K₃CeU₃S₈ (R3̄m) by r²SCAN+rVV10 -> magnetic moment 9.0 μB per formula unit
MnCrB₂ (Amm2) by OFR2 (remark: other calculations of this phase find no net moment) -> net moment per formula unit 2.12 μB
CrVBi₂ (P3̄m1) by WC (remark: another spin order may be lower) -> total spin moment 4.92 μB per formula unit
BaPbOTe (C2/m) by r²SCAN+rVV10 -> magnetic moment 0.00 μB/formula unit
In₂TiAlSb₂P₂ (P1) by MS1 (remark: another spin order may be lower) -> net magnetic moment 1.00 μB/formula unit
MgMnCo₂ (R3̄m) by HSE06 (remark: another spin order may be lower) -> magnetic moment 3.47 μB/formula unit
Na₂NiO₂ (Cmc2₁) by r²SCAN+rVV10 -> magnetic moment 0.00 μB/formula unit
ZrSn (F4̄3m) by r²SCAN+rVV10 -> magnetic moment 0.00 μB/formula unit